{"compound": "monoclinic strontium scandium bismuth oxide (Sr2ScBiO6)", "space_group": "No. 14", "system": "(010) surface, film 11.6 angstroms in thickness", "method": "HSE06 hybrid DFT", "surface ionisation energy [eV]": 6.9}
{"compound": "Cd3Hg3S4Se2", "space_group": "P3m1", "method": "B3PW91", "volume [Å^3/atom]": 27}
{"compound": "La3ZrZn4", "space_group": "P4/mmm", "method": "r2SCAN meta-GGA", "bulk modulus K [GPa]": 57}
{"compound": "trigonal AlSiO3", "space_group": "No. 162", "method": "HSE06 hybrid DFT", "theoretical bandgap energy [eV]": 6.8}
{"compound": "K2CaSi4O10", "space_group": "P-1", "method": "r2SCAN meta-GGA", "mean Bader basin volume V_Bader of K [Å3]": 20.7, "mean Bader basin volume V_Bader of Ca [Å3]": 13.1, "mean Bader basin volume V_Bader of Si [Å3]": 2.8, "mean Bader basin volume V_Bader of O [Å3]": 18.7}
{"compound": "tetragonal ordered CuIn0.5Al0.5Se2", "space_group": "No. 121", "system": "copper vacancy defect, in the growth regime where the defect forms most readily", "method": "r2SCAN with HSE06 band edges", "defect formation energy ΔHD,q (q = 0, EF = EV) [eV]": 0.48, "defect formation energy ΔHD,q (q = -1, EF = EV) [eV]": 0.56}
{"compound": "In0.5625Al0.4375As0.9375Sb0.0625/Hg0.125Zn0.875S0.375Te0.625 heterojunction, pseudomorphic on InAs0.3125P0.6875(110)", "method": "HSE06 + SOC", "valence-band offset (In0.5625Al0.4375As0.9375Sb0.0625 minus Hg0.125Zn0.875S0.375Te0.625) [eV]": 0.166, "theoretical Eg(In0.5625Al0.4375As0.9375Sb0.0625) [eV]": 1.11, "theoretical Eg(Hg0.125Zn0.875S0.375Te0.625) [eV]": 1.48}
{"compound": "orthorhombic Pb3SnSe3Te", "space_group": "No. 38", "system": "-3% biaxial (001) strain at constant perpendicular cell length", "method": "DFT-LDA", "strain energy [meV atom⁻¹]": 23.42, "mean in-plane stress (negative in compression) [GPa]": -4.602}